[DFT-HSE06] zircon (ZrSiO4), (Y_Zr + N_O) complex: binding energy (positive if they attract) (N_O(+1) + Y_Zr(-1) → N_O–Y_Zr(0)) = 0.34 eV, binding energy (positive if they attract) (N_O(0) + Y_Zr(-1) → N_O–Y_Zr(-1)) = -0.18 eV, binding energy (positive if they attract) (N_O(-1) + Y_Zr(-1) → N_O–Y_Zr(-2)) = -0.67 eV
[DFT-HSE06] monoclinic HfO2, (Mg_Hf + La_Hf) complex: binding energy (positive if they attract) (La_Hf(-1) + Mg_Hf(-2) → La_Hf–Mg_Hf(-3)) = -0.14 eV
[DFT-HSE06] BN (#216), (V_N + S_N) complex (remark: S_N–v_N(-2) can rearrange into a lower defect; S_N–v_N(-2) has rearranged away from the named sites; S_N–v_N can rearrange into a lower defect; v_N can rearrange into a lower defect): binding energy (positive if they attract) (S_N(+1) + v_N(-1) + 2 e⁻ → S_N–v_N(-2)) = 3.75 eV
[PBE0] monoclinic ZrO2 (#14), (Si_Zr + Cl_O) complex: binding energy (positive if they attract) (Cl_O(+1) + Si_Zr(0) → Cl_O–Si_Zr(+1)) = 1.51 eV
[DFT-r2SCAN] cubic In2O3, (Mo_In + Ga_In) complex: binding energy (positive if they attract) (Ga_In(0) + Mo_In(+3) → Ga_In–Mo_In(+3)) = 0.20 eV, binding energy (positive if they attract) (Ga_In(0) + Mo_In(+2) → Ga_In–Mo_In(+2)) = 0.14 eV, binding energy (positive if they attract) (Ga_In(0) + Mo_In(+1) → Ga_In–Mo_In(+1)) = 0.00 eV
[DFT-HSE06] bromellite (BeO), (V_Be + B_Be) complex: binding energy (positive if they attract) (B_Be(+1) + v_Be(+1) → B_Be–v_Be(+2)) = -0.28 eV, binding energy (positive if they attract) (B_Be(+1) + v_Be(0) → B_Be–v_Be(+1)) = 0.55 eV, binding energy (positive if they attract) (B_Be(+1) + v_Be(-1) → B_Be–v_Be(0)) = 1.13 eV, binding energy (positive if they attract) (B_Be(+1) + v_Be(-2) → B_Be–v_Be(-1)) = 1.64 eV, binding energy (positive if they attract) (B_Be(-1) + v_Be(-2) → B_Be–v_Be(-3)) = -0.20 eV
[DFT-HSE06] wurtzite GaN, (Cd_Ga + Ca_Ga) complex: binding energy (positive if they attract) (Ca_Ga(+1) + Cd_Ga(0) → Ca_Ga–Cd_Ga(+1)) = 0.26 eV, binding energy (positive if they attract) (Ca_Ga(0) + Cd_Ga(0) → Ca_Ga–Cd_Ga(0)) = 0.26 eV, binding energy (positive if they attract) (Ca_Ga(0) + Cd_Ga(-1) → Ca_Ga–Cd_Ga(-1)) = 0.33 eV, binding energy (positive if they attract) (Ca_Ga(-1) + Cd_Ga(-1) → Ca_Ga–Cd_Ga(-2)) = -0.50 eV
[DFT-HSE06] wurtzite AlN (#186), (Y_Al + C_N) complex: binding energy (positive if they attract) (C_N(+3) + Y_Al(0) → C_N–Y_Al(+3)) = 1.45 eV, binding energy (positive if they attract) (C_N(0) + Y_Al(0) → C_N–Y_Al(0)) = 0.63 eV, binding energy (positive if they attract) (C_N(-1) + Y_Al(0) → C_N–Y_Al(-1)) = -0.17 eV
[DFT-r2SCAN] diamond cubic Si (#227), (Li_i + In_Si) complex: binding energy (positive if they attract) (In_Si(-1) + Li_i(+1) → In_Si–Li_i(0)) = 0.54 eV
[DFT-HSE06] 2H-MoS2 (P63/mmc), F on S's site next to Se on S's site (remark: F_S–Se_S(0) has its parts in two layers): binding energy (positive if they attract) (Fermi level at mid-gap) = 0.01 eV, binding energy (positive if they attract) (between neutral defects) = 0.01 eV
[DFT-HSE06] sinoite (Si2N2O), (P_Si + C_N) complex (remark: some electrons of P_Si(-3) may be the host's own): binding energy (positive if they attract) (Fermi level at the conduction band's bottom) = -1.44 eV
[DFT-HSE06] 4H-SiC, (C_i + Si_C) complex (remark: Si_C–C_i(+4) has rearranged away from the named sites; Si_C–C_i(+4) may not be converged): binding energy (positive if they attract) (Fermi level at the valence band's top) = 5.28 eV
[DFT-r2SCAN] α-Al2O3 (R-3c), vacancy of O next to a vacancy of O (remark: v_O–v_O(-4) may not be converged; the host may rearrange around v_O–v_O(-4)): binding energy (positive if they attract) (v_O(-2) + v_O(-2) → v_O–v_O(-4)) = 1.21 eV
[DFT-HSE06] ordered Hf0.5Zr0.5O2 (#7), (Sr_Hf + Al_Zr) complex, an ordered alloy (remark: the host may rearrange around Al_Zr–Sr_Hf(0)): binding energy (positive if they attract) (between neutral defects) = 1.46 eV
[DFT-HSE06] beta-Ga2O3, (Zr_Ga + Li_Ga) complex: binding energy (positive if they attract) (Fermi level at the host's own trapped hole's level) = -0.17 eV, binding energy (positive if they attract) (Fermi level at mid-gap) = 1.19 eV, binding energy (positive if they attract) (Fermi level at the conduction band's bottom) = 1.19 eV, binding energy (positive if they attract) (between neutral defects) = 3.61 eV
[DFT-HSE06] B4 ZnO, (N_O + Li_Zn) complex (remark: a level of Li_Zn(0) may be missing; Li_Zn probably holds its hole too weakly here): binding energy (positive if they attract) (between neutral defects) = 1.07 eV